{"formula": "cotunnite-type zirconia", "sg": "Pnma", "case": "temperature: 600", "xc": "Boltzmann equation in PET-MAD (on a structure that the potential relaxed and DFT didn't)", "directionally averaged lattice contribution to the thermal conductivity at 600 K (MLFF + BTE) [W m-1 K-1]": 3.70, "κ_L along the highest-κ_L direction (BTE, MLIP, 600 K) [W m-1 K-1]": 4.30, "lattice thermal conductivity along the least conductive direction at 600 K (BTE, machine-learned potential) [W m-1 K-1]": 3.20, "κ_L,max/κ_L,min at 600 K (MLIP, BTE)": 1.34, "average isotopically pure lattice thermal conductivity at 600 K (BTE, machine-learning potential) [W m-1 K-1]": 3.80, "average phonon linewidth-to-frequency ratio at 600 K from the Boltzmann transport equation with a machine-learned interatomic potential [%]": 5.5}